{"compound": "SnGeO₄", "space_group": "Pbcn, orthorhombic", "method": "PET-MAD, harmonic, on a structure that the potential relaxed and DFT didn't", "lowest zone-center optical phonon frequency (MLIP, imaginary shown as negative) [cm-1]": 107, "ω_max(Γ) (MLIP, no LO-TO splitting) [cm-1]": 769, "minimum phonon frequency over cell-doubling q-points with a machine-learned interatomic potential (negative values denote imaginary frequencies) [cm-1]": 55, "MLIP minimum phonon frequency ω_min (negative if imaginary, otherwise 0) [cm-1]": 0, "upper limit of the phonon spectrum predicted by an ML potential [cm-1]": 784, "average phonon frequency from a machine-learning interatomic potential [cm-1]": 419}